Calculated properties

Li₂Y₄As₂Te₃ (Imm2) | DFT (PBE) | volume of the unit cell (22 atoms) 561.2 Å³
MgCdZn₂S₄ (P4̄2m) | hybrid DFT (HSE06) | unit cell volume 175.5 Å³ | number of formula units Z 1
SnGeO₄ (I4₁md) | optB88-vdW | volume of the unit cell (24 atoms) 270.3 Å³ | volume per atom 11.26 Å³
zinc-blende HgSe (F-43m) | GAM | unit-cell volume 262.7 Å³ | number of atoms in the cell 8
Cu₂SiO₃ (Cmc2₁) | SevenNet-0 (machine-learned potential) (remark: doubtful) | conventional cell volume 329.5 Å³ | number of atoms in the cell 24
Na₃Np₄O₁₂ (R3̄) | r2SCAN+U | unit cell volume (hexagonal axes) 847.0 Å³ | number of atoms in the cell 57 | volume per atom 14.86 Å³
AlBP2 (P3m1) | WC | cell volume 63.27 Å³ | number of formula units Z 1
Li19Ga8C48 (P-3m1) | r2SCAN+rVV10 | cell volume V 753.0 Å³ | number of formula units Z 1
Hf2Fe3Ir (P63/mmc) | DFT (r2SCAN) | cell volume V 177.5 Å³ | number of formula units Z 2 | volume per atom 14.79 Å³
KAs (P2₁2₁2₁) | r2SCAN+D3(BJ) | volume of the unit cell (16 atoms) 483.7 Å³
Ga₅NP₃As (Cm) | PET-OMat-S (machine-learned potential) | unit-cell volume 385.4 Å³ | number of atoms in the cell 20
Cu₃MgO₄ (Pmm2) | r2SCAN+U | volume of the conventional unit cell 238.3 Å³ | number of formula units Z 3
TiSiO₄ (titanium orthosilicate) (Pmmm) | rigid-ion Morse (force field) | volume of the unit cell 112.7 Å³ | number of formula units Z 2 | volume per atom 9.391 Å³
CdHgZnS₃ (Imm2) | revPBE | volume of the conventional unit cell 302.3 Å³ | number of formula units Z 2
B2NAs (P3m1) | PET-OMat-S (machine-learned potential) | unit cell volume 39.67 Å³ | number of formula units Z 1
NaNO2 (Imm2) | MACE-MPA-0+D3(BJ) (machine-learned potential) | cell volume (8 atoms) 106.6 Å³